Calculated properties

compound & space group & method & remark & result \\
\hline
orthorhombic Fe$_{3}$CoB$_{4}$ & Imm2 & SCAN & - & cell volume 125.3 Å³; number of atoms in the cell 16 \\
tetragonal SrPt$_{2}$ZnIn & I$\bar{4}$m2 & r2SCAN meta-GGA & - & cell volume V (Z = 2) 214.2 Å³ \\
wurtzite InAs & P6$_{3}$mc & PBEsol+D3(BJ) & - & unit cell volume 111.7 Å³; number of formula units Z 2; volume per atom 27.93 Å³ \\
KCrSe2 & R-3m & DFT (PBEsol) & - & unit-cell volume (hexagonal axes, Z = 3) 272.3 Å³; volume per atom 22.70 Å³ \\
triclinic Sr$_{16}$Cu$_{7}$WO$_{28}$ & P1 & r2SCAN+U & - & volume of the unit cell 746.7 Å³; number of atoms in the cell 52; volume per atom 14.36 Å³ \\
cubic TiRe & Pm$\bar{3}$m & vdW-DF3-opt2 & - & volume of the unit cell (2 atoms) 29.76 Å³ \\
tetragonal TmOBr & P4/nmm & HSE06+D3 & - & unit-cell volume (Z = 2) 112.1 Å³; volume per atom 18.68 Å³ \\
cubic Li$_{2}$AgSb & F$\bar{4}$3m & PET-OMat-S (machine-learned potential) & - & cell volume 295.3 Å³; number of atoms in the cell 16; volume per atom 18.46 Å³ \\
tetragonal LiSb & P4/mmm & WC & - & cell volume V (Z = 1) 42.41 Å³ \\
zincblende HgSe & - & r2SCAN meta-GGA & - & unit cell volume (8 atoms) 237.5 Å³ \\
monoclinic ordered HfMo$_{0.5}$W$_{0.5}$O$_{5}$ & Cm & DFT-LDA & - & cell volume V 365.7 Å³; number of atoms in the cell 28 \\
hexagonal MnPd$_{5}$ & P$\bar{6}$2m & HSE06 hybrid DFT & not the ground state & cell volume 90.72 Å³; number of atoms in the cell 6; volume per atom 15.12 Å³ \\